{"formula": "Al2GaTi5", "sg": "I4/mmm, tetragonal", "xc": "r²SCAN", "L*": 77, "CIE a*": 1, "yellowness (b*)": -2, "chroma C*": 2}
{"formula": "HfIn3NiRh2Zr2", "sg": "Amm2, orthorhombic", "xc": "r²SCAN", "minimum nickel–indium bond distance d_min [Å]": 2.58, "minimum rhodium–indium bond distance d_min [Å]": 2.81, "minimum hafnium–rhodium bond distance d_min [Å]": 2.82, "minimum zirconium–rhodium bond distance d_min [Å]": 2.84}
{"formula": "R-3m Ba3P2O8(0001) on F-43m GaP(110)", "xc": "r2SCAN+rVV10", "work of separation W_sep [J/m²]": 0.224, "smallest cross-interface atomic separation [Å]": 3.47, "interface dipole Δ [eV]": -0.334}
{"formula": "Cd4STe3", "sg": "Pmn21, orthorhombic", "case": "gap: G0W0, wavelength: 248, period: 100, width: 30, height: 150", "xc": "r2SCAN+rVV10 with the gap of G0W0 from r2SCAN, with independent particles", "refractive index n of the film at 248 nm": 2.77, "imaginary part of the film's refractive index at 248 nm": 1.90}
{"formula": "B2O4Sr", "sg": "P21/c, monoclinic", "xc": "HSE06", "theoretical smallest direct band-gap energy E_g,dir [eV]": 8.09, "theoretical E_g^SOC [eV]": 8.09}
{"formula": "La2O5Zn2", "sg": "Pnma, orthorhombic", "case": "substitutional chlorine on the oxygen site, site 8d at 0.04 0.64 0.92", "xc": "HSE06", "(+/-) charge transition level above the VBM [eV]": 2.66, "(+/-) charge transition level below the CBM [eV]": 0.74}
{"formula": "NiVZr2", "sg": "P4/mmm, tetragonal", "xc": "r²SCAN", "imaginary part of the interband dielectric function at 0.5 eV": 91, "imaginary part of the interband dielectric function at 0.75 eV": 49, "imaginary part of the interband dielectric function at 1 eV": 28, "imaginary part of the interband dielectric function at 1.25 eV": 26, "imaginary part of the interband dielectric function at 1.5 eV": 29, "imaginary part of the interband dielectric function at 2 eV": 22}
{"formula": "Ba3Ti2O7", "sg": "I4/mmm", "case": "electrons", "xc": "r2SCAN + spin-orbit coupling", "absolute Seebeck coefficient S(T = 900 K) at doping level N = 1e+18 cm⁻³ [μV/K]": -655, "absolute Seebeck coefficient S(T = 900 K) at doping level N = 1e+19 cm⁻³ [μV/K]": -457, "absolute Seebeck coefficient S(T = 900 K) at doping level N = 1e+20 cm⁻³ [μV/K]": -260, "absolute Seebeck coefficient S(T = 900 K) at doping level N = 1e+21 cm⁻³ [μV/K]": -81}
{"formula": "Al3Er2Ge4", "sg": "Cmce, orthorhombic", "xc": "r²SCAN", "elastic shear modulus [GPa]": 45.0, "modulus of elasticity [GPa]": 115, "Poisson ratio": 0.27, "crystallographic density D_x [g/cm^3]": 6.90, "bulk modulus −V(∂P/∂V) [GPa]": 82.7, "elastic anisotropy (universal index)": 0.31}
{"formula": "GaPdY2 (001)", "sg": "P21/m, monoclinic", "case": "top layer Y, then Pd", "xc": "r²SCAN", "azimuthally averaged tensile surface stress [N/m]": 1.3}
{"formula": "2H-SnS2", "sg": "P-3m1", "case": "interstitial Sn", "xc": "DD-RSH-CAM", "remark": "further charges may be stable", "ZPL energy for electron capture by the +3 charge state [eV]": 1.85, "mean phonon energy ħω for electron capture at q = +3 [meV]": 33}
{"formula": "USi3", "sg": "Pm-3m", "experiment": "formation enthalpy -31.6 kcal/mol (298 K)", "xc": "HSE06+D3", "formation enthalpy [eV/atom]": -0.5}
{"formula": "O4RuZn", "sg": "P2/c, monoclinic", "xc": "r²SCAN", "K/μ": 2.62, "v_l [km/s]": 6.37, "transverse speed of sound [km/s]": 3.20, "mean sound speed [km/s]": 3.59, "Debye temperature [K]": 486, "minimum phonon thermal conductivity [W/mK]": 1.5}
{"formula": "Sr5Ag5Zn2", "sg": "C2/m", "xc": "r²SCAN", "elastic shear modulus [GPa]": 12.2, "modulus of elasticity [GPa]": 32.6, "Poisson ratio": 0.34, "crystallographic density D_x [g/cm^3]": 5.33, "bulk modulus −V(∂P/∂V) [GPa]": 33.3, "elastic anisotropy (universal index)": 0.92}
{"formula": "Al5CoZr", "sg": "P4/mmm, tetragonal", "xc": "r²SCAN", "net magnetic moment μ [Bohr magnetons per atom]": 0.0}
{"formula": "α-tetrathiafulvalene (C6H4S4)", "sg": "P21/c", "case": "at 6 GPa", "xc": "HSE06+D3(BJ)", "theoretical direct gap E_g,dir [eV]": 1.630}
{"formula": "Al2Co3Ti2 (11-20)", "sg": "R3m, rhombohedral", "case": "6.9 Å film", "xc": "PBEsol", "largest single-site spin moment (m_max) [μB]": 1.156}
{"formula": "AgCuO2", "sg": "C2", "xc": "r2SCAN+U", "convex hull distance ΔE_hull [meV/atom]": 36, "crystallographic density D_x [g/cm^3]": 6.75}
{"formula": "Ag2Cl6MgMn", "sg": "R3, rhombohedral", "xc": "r2SCAN+U", "separation of the two highest valence bands in the VBM spin channel [eV]": 0.00}
{"formula": "Sc3Cu3Ge2Si", "sg": "P-62m", "xc": "r²SCAN", "volume per atom [Å3/atom]": 16}
{"formula": "O2Rb2", "sg": "Cmce, orthorhombic", "xc": "r²SCAN", "volume per atom [Å3/atom]": 22}
{"formula": "LiSn3I8", "sg": "R-3m", "xc": "r2SCAN+rVV10", "unscreened Drude plasma energy [eV]": 1.24, "minimum unscreened plasma energy over polarizations [eV]": 1.18, "lowest bulk plasmon energy [eV]": 0.65, "above-plasmon transparency window width [eV]": 0.51, "solar-weighted absorptance of an optically thick sample [%]": 78, "light transmittance τ_v of a 10 nm layer [%]": 78}
{"formula": "Ca3O12Ti5", "sg": "Ia-3d, cubic", "xc": "r²SCAN", "remark": "the magnetic order is undecided", "net magnetic moment μ [Bohr magnetons per atom]": 0.1}
{"formula": "CuIr3Y4", "sg": "P4/mmm, tetragonal", "xc": "r²SCAN", "hyperbolic bandwidth [eV]": 0.00, "average imaginary part of the interband relative permittivity (800–2500 nm)": 38}